DFT results

Calculations on CdNaF₃ [R3c] with HSE06, on the structure from r2SCAN yield an optical dielectric constant ε∞ calculated with HSE06 of 2.10.

With HSE06, on the structure from r2SCAN+rVV10, we obtain for Li₄Br₃Cl [R3̄m] an optical dielectric constant ε∞ calculated with HSE06 of 3.18.

Calculations on Cd(SCN)2 [Pm] with HSE06, on the structure from r2SCAN yield an optical dielectric constant ε∞ calculated with HSE06 of 3.08.

Calculations on Pb₃B₂O₆ [R3̄c] with HSE06, on the structure from r2SCAN yield an optical dielectric constant ε∞ calculated with HSE06 of 4.51.